First-principles data

formula	space group	method	energy of formation [eV per atom]
Ho5Re2O12	C2/m	r2SCAN	-3.2